{"compound": "Co2In3Ni", "space_group": "P4/mmm", "method": "r²SCAN", "remark": "doubtful", "lowest optical phonon at the zone centre (negative if imaginary) [cm⁻¹]": 88.00}
{"compound": "Ag4Al5Cu", "space_group": "P-6m2", "method": "GGA-PBEsol", "lowest optical phonon at the zone centre (negative if imaginary) [cm⁻¹]": 35.83, "resistivity from phonons at 300 K (in the basal plane) [μΩ cm]": 10.76, "resistivity from phonons at 300 K (along c) [μΩ cm]": 9.875, "electron-phonon coupling constant λ": 0.360, "electrons' mean free path at 300 K [nm]": 14.80}
{"compound": "CdCu2In2Se5", "space_group": "Cm", "method": "r²SCAN", "lowest optical phonon at the zone centre (negative if imaginary) [cm⁻¹]": 36.43}
{"compound": "Rb2PdF5", "space_group": "P4/mmm", "system": "at 7.5 GPa", "method": "r²SCAN", "lowest optical phonon at the zone centre (negative if imaginary) [cm⁻¹]": 77.07}
{"compound": "AsBiGaIn", "space_group": "P3m1", "method": "GGA-PBEsol", "lowest optical phonon at the zone centre (negative if imaginary) [cm⁻¹]": 29.75}
{"compound": "L12 AlNi3", "system": "biaxially strained by +3.6% in the (110) plane, cell otherwise fixed", "method": "SevenNet-l3i5 (machine-learned potential)", "lowest optical phonon at the zone centre (negative if imaginary) [cm⁻¹]": 159.8}
{"compound": "PbSi2", "space_group": "P2/m", "method": "r²SCAN", "remark": "metallic, and in good metals electrons carry most of the heat; the lattice part leaves out scattering by electrons, so may be too high", "lowest optical phonon at the zone centre (negative if imaginary) [cm⁻¹]": 32.37, "mean lattice thermal conductivity at 300 K [W/(m K)]": 6.419, "mean lattice thermal conductivity at 300 K with a single isotope of each element [W/(m K)]": 6.511}
{"compound": "I4RbSTa", "space_group": "C2", "method": "HSE06+D3", "lowest optical phonon at the zone centre (negative if imaginary) [cm⁻¹]": 37.12}
{"compound": "Pb2Zn3S3Se2", "space_group": "R3m", "system": "on the lattice of Hg2Zn3S3Se2", "method": "GGA-PBEsol", "lowest optical phonon at the zone centre (negative if imaginary) [cm⁻¹]": -48.12}
{"compound": "Ca3Hf3P4Sb2", "space_group": "P-1", "method": "r²SCAN", "lowest optical phonon at the zone centre (negative if imaginary) [cm⁻¹]": 75.86}
{"compound": "CdLa", "space_group": "Cmcm", "method": "GGA-PBEsol", "lowest optical phonon at the zone centre (negative if imaginary) [cm⁻¹]": 61.27}
{"compound": "Ba3La", "space_group": "I4/mmm", "method": "MACE-MPA-0 (machine-learned potential)", "lowest optical phonon at the zone centre (negative if imaginary) [cm⁻¹]": 16.63}
{"compound": "Na2PdH6", "space_group": "Fm-3m", "system": "+3% uniaxial strain along [001], other dimensions held", "method": "r²SCAN", "lowest optical phonon at the zone centre (negative if imaginary) [cm⁻¹]": 130.4, "mean electronic relative permittivity": 3.240, "long-wavelength refractive index (mean over directions)": 1.800, "birefringence (extraordinary less ordinary index)": -0.001}
{"compound": "GeO4Sr2", "space_group": "Ama2", "system": "(010)-plane biaxial strain: -3%", "method": "r²SCAN", "lowest optical phonon at the zone centre (negative if imaginary) [cm⁻¹]": 80.80, "mean electronic relative permittivity": 3.180, "long-wavelength refractive index (mean over directions)": 1.783}
{"compound": "CdS3TeZn3", "space_group": "P3m1", "method": "r²SCAN", "lowest optical phonon at the zone centre (negative if imaginary) [cm⁻¹]": 39.65}
{"compound": "ZrSn2S2Se4", "space_group": "P3m1", "system": "-2.4% uniaxial strain along [0001]", "method": "MACE-MPA-0+D3(BJ) (machine-learned potential)", "lowest optical phonon at the zone centre (negative if imaginary) [cm⁻¹]": 20.31}
{"compound": "Zr2Ta2C3Si", "space_group": "Imm2", "method": "GGA-PBEsol", "lowest optical phonon at the zone centre (negative if imaginary) [cm⁻¹]": 83.70}
{"compound": "Ca2Se3Sr", "space_group": "P-3m1", "method": "MACE-MPA-0+D3(BJ) (machine-learned potential)", "lowest optical phonon at the zone centre (negative if imaginary) [cm⁻¹]": 83.80}
{"compound": "Al2S4Sr", "space_group": "I422", "system": "(110)-plane biaxial strain: +0.8%", "method": "HSE", "lowest optical phonon at the zone centre (negative if imaginary) [cm⁻¹]": 60.65}
{"compound": "AgCuInSc", "space_group": "F-43m", "system": "(001)-plane biaxial strain: -2%", "method": "r²SCAN", "lowest optical phonon at the zone centre (negative if imaginary) [cm⁻¹]": 104.4}
{"compound": "VPt", "space_group": "P4/mmm", "system": "+1.5% biaxial strain in the (100) plane", "method": "r²SCAN", "lowest optical phonon at the zone centre (negative if imaginary) [cm⁻¹]": 156.7}
{"compound": "Re3Ru5", "space_group": "P-6m2", "method": "GGA-PBEsol", "lowest optical phonon at the zone centre (negative if imaginary) [cm⁻¹]": 62.92, "resistivity from phonons at 300 K (in the basal plane) [μΩ cm]": 9.702, "resistivity from phonons at 300 K (along c) [μΩ cm]": 13.32, "electron-phonon coupling constant λ": 0.490, "electrons' mean free path at 300 K [nm]": 7.337}
{"compound": "In3P2Sb", "space_group": "P-4m2", "method": "PET-MAD-S 1.6+D3(BJ) (machine-learned potential)", "lowest optical phonon at the zone centre (negative if imaginary) [cm⁻¹]": 32.23}
{"compound": "Ga2AlBAs4", "space_group": "P-42m", "method": "r²SCAN", "lowest optical phonon at the zone centre (negative if imaginary) [cm⁻¹]": 88.12}